HSE12s predicts that Hg4SeS2Te (Pm) has a unit cell volume of 232.1 Å³ and a number of formula units Z of 1.
r2SCAN+rVV10 predicts that LiNbIrGa (F-43m) has a cell volume V of 228.0 Å³, a number of formula units Z of 4 and a volume per atom of 14.25 Å³.